{"compound": "Si0.1875Ge0.8125/Si0.59375Ge0.40625 on Si0.625Ge0.375(001)", "method": "HSE06 + spin-orbit coupling", "band offset CBM(Si0.59375Ge0.40625) − CBM(Si0.1875Ge0.8125) [eV]": -0.189, "band offset VBM(Si0.1875Ge0.8125) − VBM(Si0.59375Ge0.40625) [eV]": 0.420, "computed band gap Eg of Si0.1875Ge0.8125 [eV]": 0.753, "computed band gap Eg of Si0.59375Ge0.40625 [eV]": 0.984}
{"compound": "MgSrBaAsP", "space_group": "No. 36", "system": "electron transport", "method": "r2SCAN + spin-orbit coupling", "S at carrier concentration 1e+18 cm⁻³ and T = 900 K [μV/K]": -558, "S at carrier concentration 1e+19 cm⁻³ and T = 900 K [μV/K]": -362, "S at carrier concentration 1e+20 cm⁻³ and T = 900 K [μV/K]": -181, "S at carrier concentration 1e+21 cm⁻³ and T = 900 K [μV/K]": -87}
{"compound": "Co3SnB", "space_group": "Pm-3m", "method": "DFT (r2SCAN)", "remark": "metallic, and in good metals electrons carry most of the heat", "bulk-to-shear modulus ratio": 1.95, "longitudinal elastic wave velocity (vl) [km s⁻¹]": 5.98, "shear wave velocity [km s⁻¹]": 3.30, "average sound speed v_avg [km s⁻¹]": 3.68, "Debye temp. [K]": 486, "κ_min [W/m·K]": 1.4}
{"compound": "HgAgSI", "space_group": "No. 51", "method": "r2SCAN+rVV10 shifted to the HSE06 gap", "computed absorption onset relative to the band gap [eV]": 0.18, "optical absorption edge at 10 μm⁻¹ (direct transitions only) [eV]": 3.44, "optical absorption coefficient for vertical transitions at a wavelength of 589 nm [per μm]": 0.00, "ideal PCE at 0.5 μm absorber thickness (direct transitions only) [%]": 11.3}
{"compound": "MoV2O8", "space_group": "No. 35", "system": "-1% uniaxial deformation along [100]", "method": "DFT-PBEsol", "elastic strain energy [meV atom⁻¹]": 0.851, "applied uniaxial stress (σ > 0 for tension) [GPa]": -2.053}
{"compound": "chalcopyrite-type CuPN2", "method": "DFT (r2SCAN)", "formation energy per atom [eV/atom]": -0.27}
{"compound": "chalcopyrite CdGeAs2", "space_group": "I-42d", "system": "at 300 K", "method": "r2SCAN+rVV10", "cubic-to-harmonic force ratio in percent at classical thermal displacements": 18, "four-phonon percentage of the total scattering rate of heat-carrying phonons": 15, "coherence contribution to lattice thermal conductivity in percent": 2}
{"compound": "NiErC2", "space_group": "No. 38", "method": "DFT (r2SCAN)", "hyperbolic window width [eV]": 0.74, "average imaginary part of the interband relative permittivity (800–2500 nm)": 6.2}
{"compound": "bismuth niobate (BiNbO4)", "space_group": "No. 52", "method": "r2SCAN+rVV10", "shear elastic modulus [GPa]": 35, "Young modulus [GPa]": 94}
{"compound": "C8H6ClN3O", "space_group": "No. 2", "method": "r2SCAN+rVV10", "bulk-to-shear modulus ratio": 2.64, "longitudinal elastic wave velocity (vl) [km s⁻¹]": 3.67, "shear wave velocity [km s⁻¹]": 1.84, "average sound speed v_avg [km s⁻¹]": 2.07, "Debye temp. [K]": 284, "κ_min [W/m·K]": 0.87}
{"compound": "Pb3MgTeS2Se", "space_group": "No. 1", "system": "at a pressure of 1 GPa", "method": "vdW-DF-cx", "electron effective mass m* [m0]": 0.26}
{"compound": "Cu2Mn", "space_group": "No. 12", "method": "DFT (r2SCAN)", "incompressibility [GPa]": 128}
{"compound": "SrLi4P2", "space_group": "No. 166", "method": "DFT (r2SCAN)", "electron polaron coupling constant α": 1.16, "polaron binding energy E_pol (electron) [meV]": 44, "electron-polaron mass m_pol [m0]": 0.57, "Fröhlich α (holes)": 1.31, "hole-polaron binding energy Eb [meV]": 49, "polaron effective mass mp* (holes) [m0]": 0.83}
{"compound": "Cs2NbTeS2", "space_group": "C2/m", "method": "r2SCAN+rVV10", "electric field gradient Vzz at Nb [×10²¹ V/m²]": -9.64, "ηQ(Nb)": 0.77, "absolute value of the nuclear quadrupole coupling constant of niobium [MHz]": 74.6, "highest Nb NQR frequency [MHz]": 11.8, "electric field gradient Vzz at Te [×10²¹ V/m²]": -5.68, "ηQ(Te)": 0.37}
{"compound": "ordered GeSe0.25S0.75", "space_group": "No. 1", "method": "rev-vdW-DF2", "energy relative to the Cm ordering [meV atom⁻¹]": -0.540}
{"compound": "Sn3Ge2Pb", "space_group": "No. 119", "method": "r2SCAN+D3(BJ)", "density of states within about 0.2 eV of the Fermi energy [states/eV per atom]": 0.080}
{"compound": "TaAg3S4", "space_group": "No. 215", "system": "electron transport", "method": "r2SCAN + spin-orbit coupling", "S at carrier concentration 1e+18 cm⁻³ and T = 600 K [μV/K]": -660, "S at carrier concentration 1e+19 cm⁻³ and T = 600 K [μV/K]": -463, "S at carrier concentration 1e+20 cm⁻³ and T = 600 K [μV/K]": -278, "S at carrier concentration 1e+21 cm⁻³ and T = 600 K [μV/K]": -112}
{"compound": "In2Pd3As(010) surface", "space_group": "No. 36", "system": "slab thickness = 10.2 Å", "method": "DFT (r2SCAN)", "WF [eV]": 4.46}
{"compound": "Zn4Ag4Ba", "space_group": "No. 87", "method": "DFT (r2SCAN)", "electric field gradient Vzz at Zn [×10²¹ V/m²]": 7.17, "ηQ(Zn)": 0.18, "absolute value of the nuclear quadrupole coupling constant of zinc [MHz]": 21.1, "highest Zn NQR frequency [MHz]": 6.30}
{"compound": "Ti2CGe", "space_group": "R-3m", "system": "neutral C vacancy, 28-atom cell", "method": "rMS-RPBEl", "density of states within about 0.4 eV of the Fermi energy [states/eV per atom]": 0.542}
{"compound": "C7H7N5O2S", "space_group": "No. 2", "method": "r2SCAN+rVV10", "density of states effective mass for electrons [m0]": 8.4, "Nc at 300 K [cm⁻³]": 6.1e+20, "CB1–CB2 separation [eV]": 0.01, "hole eff. mass [m0]": 4.2, "hole DOS mass mdh [m0]": 4.6, "effective density of states at the valence band edge at 300 K [cm⁻³]": 2.5e+20}
{"compound": "Ba4Pd3Zn", "space_group": "Pmm2", "method": "DFT (r2SCAN)", "hyperbolic window width [eV]": 0.00, "average imaginary part of the interband relative permittivity (800–2500 nm)": 20}
{"compound": "Ni2CoSi6(031) surface", "space_group": "No. 71", "system": "NM calculation", "method": "DFT (r2SCAN)", "surface energy σ [J m-2]": 1.39}
{"compound": "LaAlN2", "space_group": "P212121", "method": "DFT (r2SCAN)", "computed lowest direct bandgap [eV]": 2.53}